First-principles data

FeSc$_2$Si$_2$ (space group C2/m, no. 12)
functional: r2SCAN+rVV10
formation energy: -0.74 eV/atom

Hf4AuAlN2 (space group P-6m2)
functional: r²SCAN
formation energy: -1.18 eV/atom